| formula | space group | system | method | median free path (heat carriers) [nm] | median speed (heat carriers) [km/s] | median lifetime (heat carriers) [ps] |
|---|---|---|---|---|---|---|
| Na₄ScSbO₆ | C2 | 300 K | DFT-r2SCAN | 32 | 3.9 | 8.1 |
| Bi₃ScS₆ | P2₁/m | 300 K | r2SCAN+rVV10 | 4.5 | 1.5 | 3.3 |
| In₃AlSb₄ | P-43m | 600 K | r2SCAN+rVV10 | 97 | 1.9 | 55 |
| Mn₂WSe₄ | P1 | 300 K | DFT-r2SCAN | 57 | 1.8 | 27 |
| Ba₂Nb₂O₇ | C2/m | 300 K | DFT-r2SCAN | 11 | 2.3 | 4.5 |
| YMnTeO₆ | C2/c | 600 K | r2SCAN+U | 15 | 3.2 | 4.3 |
| Cu4HfTe4 | I-42m | at 600 K | r2SCAN+rVV10 | 36 | 1.9 | 18 |
| CaBe₂P₂ | P-3m1 | 300 K | DFT-r2SCAN | 31 | 3.8 | 8.3 |
| BaCoP₂O₇ | P-1 | 600 K | r2SCAN+U | 6.6 | 2.5 | 2.5 |
| Ca₅Se₄S | Immm | 300 K | r2SCAN+rVV10 | 45 | 2.7 | 17 |
| Ca₆Se₅ | C2/m | 300 K | r2SCAN+rVV10 | 47 | 2.5 | 17 |
| Sr3CaMnO6 | R-3c | at 300 K | r2SCAN+U | 33 | 3.4 | 7.6 |